DFT results

InIrTiMg in #216 was studied in r²SCAN, where its unit-cell volume equals 265.3 Å³, its number of atoms in the cell equals 16 and its volume per atom equals 16.58 Å³.
NiAs-type MgTe in #194 was studied in PBE, where its unit-cell volume (Z = 2) equals 106.8 Å³ and its volume per atom equals 26.69 Å³.
Within PBEsol, Ru$_2$Co$_3$Ir in #164 is found to have a unit-cell volume of 73.47 Å³ and a number of atoms in the cell of 6.
Within r²SCAN, Cu$_2$ThGe$_2$ in #139 is found to have a unit-cell volume of 175.4 Å³, a number of formula units Z of 2 and a volume per atom of 17.54 Å³.
C11b NbSi$_2$ was studied in LDA, where its unit-cell volume (Z = 2) equals 86.42 Å³.
Within HSE06+D3, HgAg$_2$SI$_2$ in #36 is found to have a unit-cell volume (24 atoms) of 716.9 Å³.
Within r²SCAN, In$_2$GeS in #122 is found to have a unit-cell volume (Z = 4) of 444.8 Å³.
Within r2SCAN+U, V$_2$HfO$_7$ in #59 is found to have a unit-cell volume of 300.8 Å³, a number of atoms in the cell of 20 and a volume per atom of 15.04 Å³.
Ta3Ni2Si in Fd-3m was studied in r²SCAN, where its unit-cell volume equals 1374 Å³ and its number of atoms in the cell equals 96.
Within PBE+D3(BJ), Se in #152 is found to have a unit-cell volume (3 atoms) of 72.59 Å³ and a volume per atom of 24.20 Å³.
Within LDA, MoTa$_2$S$_2$Se$_4$ in #156 is found to have a unit-cell volume of 180.9 Å³, a number of atoms in the cell of 9 and a volume per atom of 20.10 Å³.
AuCuCl$_4$ in #15 was studied in r2SCAN+D4, where its unit-cell volume (24 atoms) equals 508.8 Å³ and its volume per atom equals 21.20 Å³.
NaAgF$_2$ in #166 was studied in PBE+D3, where its unit-cell volume (hexagonal axes) equals 168.9 Å³, its number of atoms in the cell equals 12 and its volume per atom equals 14.08 Å³.
Within EAM (force field), CoPd5 in P-62m is found to have a unit-cell volume of 85.81 Å³, a number of atoms in the cell of 6 and a volume per atom of 14.30 Å³.
Within r²SCAN, Zn$_2$Cu$_2$PdTi$_2$ in #166 is found to have a unit-cell volume (hexagonal axes) of 291.3 Å³, a number of formula units Z of 3 and a volume per atom of 13.87 Å³.
Within r²SCAN, GaZn$_2$LiO$_4$ in #121 is found to have a unit-cell volume (16 atoms) of 181.3 Å³ and a volume per atom of 11.33 Å³.
Co2Si in P-62m was studied in HSE06, where its unit-cell volume (9 atoms) equals 101.1 Å³.
CoF2 in P42/mnm was studied in MACE-MPA-0 (machine-learned potential) (remark: not the ground state), where its unit-cell volume equals 74.67 Å³ and its number of atoms in the cell equals 6.
Within r²SCAN, WCs$_2$Se$_4$ in #88 is found to have a unit-cell volume (28 atoms) of 1601 Å³.
Within MACE-MPA-0+D3(BJ) (machine-learned potential), B$_2$NP in #187 (remark: doubtful: it relaxed to a cell whose proportions differ from the given one's by over 8%) is found to have a unit-cell volume of 46.40 Å³ and a number of formula units Z of 1.
AlGaAsSb in #156 was studied in PBE, where its unit-cell volume equals 106.7 Å³ and its number of formula units Z equals 1.
spinel Co$_2$ZnO$_4$ was studied in r2SCAN+U, where its unit-cell volume (Z = 8) equals 525.3 Å³.
Within r²SCAN, TaCu$_2$AgSe$_4$ in #111 is found to have a unit-cell volume of 199.7 Å³ and a number of formula units Z of 1.
Within PBEsol, FeNb$_6$As$_2$ in #189 is found to have a unit-cell volume (Z = 1) of 145.4 Å³.